First-principles data

pure-silica zeolite RHO (SiO2) by r2SCAN → total spin moment per formula unit 0.00 μB
rhombohedral LaBiO3 [R3c, #161] by B3LYP → net moment per formula unit 0.00 μB
cubic Mn3Co20C6 [Fm-3m, #225] by PBE (remark: another spin order may be lower) → magnetic moment per formula unit 27.38 μB
tetragonal BaLuCuCoO5 [P4mm, #99] by PBEsol+SOC (remark: another spin order may be lower) → total magnetic moment per formula unit 3.01 μB
MnGaAl [P42/mmc] by r2SCAN (remark: other calculations of this phase find no net moment) → net magnetic moment 2.00 μB/formula unit
LaGaTe2 [R-3m] by r2SCAN+rVV10 → net magnetic moment 0.00 μB per formula unit
Sc2Ag3Sb3 [P4mm] by r2SCAN+rVV10 → magnetic moment per formula unit 0.00 μB
monoclinic Cs5LaBi4Te10 [C2/m, #12] by r2SCAN+rVV10 → magnetic moment 0.00 μB per formula unit